Computed values

intermetallic RhPdBe2 (space group P4/mmm) was studied in DFT (r2SCAN), where its total spin moment per formula unit equals 0.00 μB.
Within TASK, intermetallic Zr2FeZn (space group P4/mmm) is found to have a net moment per formula unit of 0.46 μB.
V4Si3O16 (space group I-43d) was studied in r2SCAN+U, where its net magnetisation per formula unit equals 0.00 μB.
intermetallic TiFe6Ga (space group Cmmm) was studied in DFT (r2SCAN), where its net moment per formula unit equals 13.42 μB.
Within r2SCAN+rVV10, the niobium oxide Nb2O5 (space group Pmmn) is found to have a total spin moment of 0.00 μB per formula unit.
Within DFT (r2SCAN), CoNi3Al4 (space group P4/mmm) (remark: other calculations of this phase find no net moment) is found to have a magnetic moment of 1.31 μB/formula unit.
the lutetium gallium oxide LuGaO3 (space group P63cm) was studied in DFT (r2SCAN), where its magnetic moment per formula unit equals 0.00 μB.
the iron gallium phosphide Fe2GaP (space group P21) was studied in DFT-PBE (remark: another spin order may be lower), where its total spin moment per formula unit equals 2.05 μB.
Ni3Sb2Te2 (space group Cm) was studied in DFT (r2SCAN), where its magnetic moment equals 0.00 μB/formula unit.
the magnesium tantalum nitride Mg2TaN3 (space group Cmc21) was studied in DFT (r2SCAN), where its net magnetisation per formula unit equals 0.00 μB.
Within r2SCAN+rVV10, Na2SnGeP2 (space group Pmn21) is found to have a total magnetic moment of 0.00 μB per formula unit.
the aluminum tantalum vanadium oxide AlTaVO6 (space group P42nm) was studied in r2SCAN+U, where its magnetic moment equals 0.00 μB per formula unit.
Within hybrid DFT (HSE06), intermetallic VRuCuZn (space group F-43m) (remark: another spin order may be lower) is found to have a total magnetic moment of 1.88 μB/formula unit.
the manganese oxide MnO2 (space group Pbca) was studied in DFT (r2SCAN), where its total spin moment equals 0.00 μB/formula unit.
KMnF6 (space group R-3) was studied in DFT (r2SCAN) (remark: the magnetic order is undecided), where its total magnetic moment equals 2.0 μB per formula unit.
Sr2PtCuSb2 (space group P-6m2) was studied in r2SCAN+rVV10, where its total spin moment equals 0.00 μB/formula unit.
Within DFT-PBEsol, U2Ni3Si (space group P63/mmc) is found to have a magnetic moment per formula unit of 2.5 μB.
Within DFT (r2SCAN), MgZr6N (space group P-1) is found to have a magnetic moment of 0.00 μB/formula unit.
Within r2SCAN+rVV10, LiH9C5O2 (space group P21/c) is found to have a total magnetic moment of 0.00 μB/formula unit.
intermetallic NbCo6Ag5 (space group Cmmm) was studied in DFT-PBEsol (remark: another spin order may be lower), where its net moment per formula unit equals 7.11 μB.
Within r2SCAN+rVV10, Pb2O3 (space group R3c) is found to have a magnetic moment of 0.00 μB per formula unit.
Within DFT-PBE, the zirconium titanium silicide Zr3Ti2Si3 (space group P63/mcm) is found to have a net magnetic moment of 0.00 μB per formula unit.
MnFe7 (space group Fm-3m) was studied in OFR2, where its total spin moment equals 22.08 μB per formula unit.
Within DFT (r2SCAN), the yttrium cobalt tin carbide Y2Co2SnC (space group Immm) is found to have a total spin moment of 0.00 μB/formula unit.